Calculated properties

Crystal & Symmetry & Case & Theory & Shear elastic modulus [GPa] & Elastic modulus (E) [GPa] & expt. \\
\hline
gadolinium hafnium nitride (GdHfN$_2$) & R$\bar{3}$m & - & DFT (PBE) & 143.8 & 348 & - \\
Pd-Ga compound Pd$_3$Ga & I4/mcm & - & DFT (PBE) & 37.8 & 105 & - \\
lead zinc oxide (PbZn$_2$O$_4$) & Imma & - & DFT (r2SCAN) & 55 & 147 & - \\
CaCoGaSi & Cmcm & - & DFT (r2SCAN) & 61 & 149 & - \\
VO$_5$P & P4/n & - & r2SCAN+rVV10 & 49 & 111 & - \\
barium boride (BaB$_6$) & Pm$\bar{3}$m & - & DFT (PBE) & 131 & 301 & Young's modulus = 385 GPa (CaB6 type) \\
ε-FeO(OH) & Pmn21 & - & r2SCAN+U & 91 & 226 & - \\
sodium calcium vanadium oxide (NaCaVO$_4$) & Cmcm & - & r2SCAN+rVV10 & 38 & 99 & - \\
niobium chromium boride (Nb$_2$CrB$_6$) & P6/mmm & - & DFT (r2SCAN) & 202.9 & 484 & - \\
copper gallium tin sulfide (CuGaSnS$_4$) & I$\bar{4}$ & - & DFT (r2SCAN) & 26 & 65 & - \\
chromium hafnium nitride (CrHfN) & P4/nmm & ISPIN = 1 & DFT (r2SCAN) & 140 & 358 & - \\
radium mercury arsenide (Ra$_2$HgAs$_2$) & Ibam & - & r2SCAN+rVV10 & 16 & 42 & - \\
Ce$_2$AsO$_2$ & P$\bar{3}$m1 & - & DFT (r2SCAN) & 61 & 154 & - \\
strontium uranium oxide (SrUO$_4$) & R$\bar{3}$m & - & DFT (r2SCAN) & 55 & 148 & - \\
PrPd2Si2 & I4/mmm & - & DFT (r2SCAN) & 62 & 162 & - \\
PbPdO2 & Imma & - & DFT (PBE) & 21 & 59 & - \\